Computed values

MACE-MPA-0 (machine-learned potential) predicts that P5Sb3Sc10Te2 (#38) has a G_Hill of 47.78 GPa, an aggregate Young's modulus Y (VRH) of 118.0 GPa, a Poisson's ratio (Hill) of 0.235, an isotropic aggregate VP of 5.503 km s⁻¹, a transverse elastic wave velocity in the polycrystal of 3.237 km s⁻¹ and a Debye temperature ΘD from the average sound velocity of 379.5 K.
AM05 gives NaLiAg2HfS4 (P-42m) a G_Hill of 11.62 GPa, an aggregate Young's modulus Y (VRH) of 30.86 GPa, a Γ-point frequency of the computational cell's topmost phonon branch of 409.6 cm-1, an alloy formation enthalpy from the P-43m parent compounds NaAg3HfS4 and NaLi3HfS4 of -5.779 meV/atom, a Poisson's ratio (Hill) of 0.328 and an isotropic aggregate VP of 3.299 km s⁻¹.
MACE-MPA-0 (machine-learned potential) gives LaIrSbO6 (P312) a G_Hill of 43.17 GPa, an aggregate Young's modulus Y (VRH) of 116.6 GPa, a single-crystal elastic constant C11 of 206.5 GPa, a single-crystal elastic constant C12 of 115.7 GPa, a single-crystal elastic constant C13 of 99.10 GPa and a single-crystal elastic constant C33 of 150.8 GPa.
PET-OMAD-S (machine-learned potential) predicts that AlInPSb (#26) has a G_Hill of 26.10 GPa, an aggregate Young's modulus Y (VRH) of 68.06 GPa, a Poisson's ratio (Hill) of 0.304, a Vickers hardness (empirical model) of 3.942 GPa, an isotropic aggregate VP of 4.503 km s⁻¹ and a transverse elastic wave velocity in the polycrystal of 2.391 km s⁻¹.
MACE-MPA-0 (machine-learned potential) predicts that Ru5Si4Ta (#123) has a G_Hill of 105.0 GPa, an aggregate Young's modulus Y (VRH) of 280.6 GPa, a single-crystal elastic constant C11 of 511.2 GPa, a single-crystal elastic constant C12 of 168.3 GPa, a single-crystal elastic constant C13 of 186.5 GPa and a single-crystal elastic constant C33 of 455.9 GPa.
GGA-PBEsol gives CsYSeTe (R3m) a G_Hill of 18.03 GPa, an aggregate Young's modulus Y (VRH) of 45.72 GPa, a single-crystal elastic constant C11 of 55.43 GPa, a single-crystal elastic constant C12 of 20.63 GPa and a single-crystal elastic constant C13 of 19.02 GPa.